1. USbS in P4/nmm, Pu substituting for U, 1 in 8: PBEsol N(E) within ~0.4 eV of E$_F$ 1.772 states/eV per atom, electron spin polarization in an energy window around E$_F$ 78.54 %, net μ$_{spin}$ per cell 22.47 Bohr magnetons, highest spin moment of any atom 4.779 Bohr magnetons
2. hexagonal VS in P$\bar{6}$m2: LDA N(E) within ~0.4 eV of E$_F$ 0.714 states/eV per atom
3. orthorhombic NiGaSe$_2$ in Fdd2: r²SCAN N(E) within ~0.4 eV of E$_F$ 0.712 states/eV per atom
4. WPt2Co in Ama2: r2SCAN+rVV10 N(E) within ~0.4 eV of E$_F$ 0.650 states/eV per atom, electron spin polarization in an energy window around E$_F$ 5.95 %, highest spin moment of any atom 1.647 Bohr magnetons
5. trigonal Ta$_2$Re$_2$S$_5$Te$_3$ in P3m1: OFR2 N(E) within ~0.4 eV of E$_F$ 0.732 states/eV per atom
6. orthorhombic NbMo$_3$S$_4$Se$_4$ in Pmm2, $\mathrm{Vac_{Mo}}^{×}$ defect (site 1 of 3), cell size N$_{atoms}$ = 24: rev-vdW-DF2 N(E) within ~0.4 eV of E$_F$ 0.640 states/eV per atom
7. La3InGe in Fmmm: PBEsol N(E) within ~0.4 eV of E$_F$ 0.873 states/eV per atom, maximum zone-centre vibrational frequency of the computational cell 170.6 1/cm
8. L21 MnRh$_2$Si: SOGGA N(E) within ~0.4 eV of E$_F$ 0.537 states/eV per atom, electron spin polarization in an energy window around E$_F$ -7.15 %, highest spin moment of any atom 3.590 Bohr magnetons, spin-orbit-induced magnetic anisotropy energy (positive for an easy axis) 0.000 meV/atom, magnetocrystalline anisotropy energy per unit volume (positive values favor an easy axis) 0.000 MJ/m³, μ$_{orb}$ of the most magnetic element 0.020 Bohr magnetons
9. orthorhombic MnGaAl in Amm2: AM05 N(E) within ~0.4 eV of E$_F$ 0.576 states/eV per atom, electron spin polarization in an energy window around E$_F$ 0.70 %, highest spin moment of any atom 1.370 Bohr magnetons
10. rhombohedral YSc$_3$Ni$_4$ in R$\bar{3}$m, $\mathrm{Sc_{Ni}}^{×}$ defect (11-fold site), cell size N$_{atoms}$ = 32: HSE06 N(E) within ~0.4 eV of E$_F$ 0.554 states/eV per atom
11. hexagonal Ba$_2$IrO$_6$ in P6$_3$mc: r²SCAN N(E) within ~0.4 eV of E$_F$ 0.619 states/eV per atom
12. Pt: PBEsol N(E) within ~0.4 eV of E$_F$ 1.514 states/eV per atom, free-carrier plasma energy averaged over all directions 8.896 eV, directionally averaged resistivity–mean free path product 3.448 10⁻¹⁶ Ω m² [observed: plasma energy 6.6 eV (300 K, infrared Drude fit)]